| crystal | space group | theory | result |
|---|---|---|---|
| Ba2Al2Sb3 | C2/m, #12 | r²SCAN+rVV10 | unit cell volume (Z = 4) 927.1 Å³ |
| Cu3Sn | P63/mmc | GGA-PBEsol | unit cell volume (8 atoms) 110.8 Å³; volume per atom 13.85 Å³ |